First-principles data

monoclinic Ag2CO3 | HSE06 | conventional cell volume (Z = 2): 164.4 Å³
Co2GeNi2Si3 (Pm, No. 6) | PBE | unit cell volume: 99.15 Å³ | number of formula units Z: 1
Fe3Pt5 (Ibam, No. 72) | r2SCAN | conventional cell volume: 460.8 Å³ | number of formula units Z: 4
S6SnTiZr (R3, No. 146) | LDA | volume of the unit cell (hexagonal axes): 544.8 Å³ | number of atoms in the cell: 27
CaCd2 (P6/mmm, No. 191) | SevenNet-l3i5 (machine-learned potential) | unit cell volume (3 atoms): 79.35 Å³
GeSi3 (Fm-3m, No. 225) | HSE06 | cell volume: 246.5 Å³ | number of formula units Z: 4
B3W3Zr2 (Cmcm, No. 63) | r2SCAN | unit cell volume: 420.2 Å³ | number of atoms in the cell: 32
LuO4W (P2/c, No. 13) | r2SCAN+U+rVV10 | unit cell volume (12 atoms): 139.9 Å³ | volume per atom: 11.66 Å³